First-principles data

Gd3ZnO [Pm-3m] by r2SCAN -> unit-cell volume (5 atoms) 108.9 Å³
W3Mo2 [Fmmm] by SevenNet-l3i5 (machine-learned potential) -> unit cell volume (20 atoms) 321.5 Å³